At the DFT-r2SCAN level, Sc2SiTe in R-3m, No. 166 shows a phonon-limited resistivity at 300 K of 22 μΩ cm.

At the r²SCAN with HSE06 band edges level, F(Se) in Pt2TlSe3 in P-3m1, No. 164 shows an emission width at 300 K (electron capture at charge +1) of 0.21 eV.

According to DFT-PBEsol, Fe3Al2Si3O12 in Ia-3d has an elastic constant C33 of 278 GPa, an elastic constant C44 of 66.5 GPa and an elastic constant C66 of 66.5 GPa. In the lab, Fe3Al2Si3O12 (Ia-3d) shows a C44 of 94.4 GPa (almandine garnet, single crystal, 293 K, natural garnet).

According to r²SCAN+rVV10, ScAgI4 in P2/m, No. 10 has a hole density of states mass of 1.0 m_e, an effective density of valence states at 300 K of 2.6e+19 per cm³ and a distance to the next valence band of 0.52 eV.

At the DFT-r2SCAN level, V(O)[0] in YSeO3F in P21/m, No. 11 (lattice site 2e, (x, y, z) = (0.08, 0.25, 0.48), at the O-rich chemical potential) shows a formation energy of 3.1 eV.

According to r²SCAN with HSE06 band edges, Co on Zr's site in ZrSi2O6 in C2/c (remark: further charges may be stable) has a unpaired electrons (charge 0) of 5, a unpaired electrons (charge -1) of 4 and a unpaired electrons (charge -2) of 3.

At the r²SCAN+rVV10 level, Ba3Cd2Sb2F4 in I4/mmm shows a shear modulus of 26 GPa and a Young's modulus of 66 GPa.

According to DFT-r2SCAN, BaSi2O5 in Pnma, No. 62 has an electron Frohlich coupling of 3.48, an electron polaron binding of 159 meV, an electron polaron mass of 1.1 m_e and a mean longitudinal polar phonon of 43 meV.

According to r²SCAN+rVV10 with HSE06 band edges, Fm-3m aluminum(100)/Fm-3m rubidium iodide (110), fit 3 (remark: this method failed a lab check: a barrier's change between two metals on one substrate) has an electron barrier of 2.20 eV and a hole barrier of 2.40 eV.

At the DFT-r2SCAN level, IrCr in Pnma, No. 62 shows a states at Fermi level with spin-orbit coupling of 0.82 per eV per atom and a cohesive energy with spin-orbit coupling of 5.11 eV/atom.

At the DFT (LDA) level, Zn5S2SeTe2 in Cm (remark: doubtful: it includes the strain energy of another functional's geometry) shows a formation energy of -0.5 eV/atom.

At the DFT-HSE06 level, Al4PNSb2 in Amm2, No. 38 shows a lowest optical phonon at the zone centre (negative if imaginary) of 51.08 cm⁻¹.

According to DFT-r2SCAN, Au6AgMg5 in Immm, No. 71 has a states at Fermi level with spin-orbit coupling of 0.27 per eV per atom.

According to r²SCAN+rVV10, Sb8O11 in Cm, No. 8 has a theoretical band gap of 2.3 eV.

According to PET-OMat-S (machine-learned potential), In2Al2P3As in Amm2 has a mean lattice thermal conductivity at 300 K of 23.64 W/(m K) and a mean lattice thermal conductivity at 300 K with a single isotope of each element of 23.70 W/(m K).

According to r²SCAN+D4, SrZn2Cl5F in Cm has a formation energy of -2.0 eV/atom.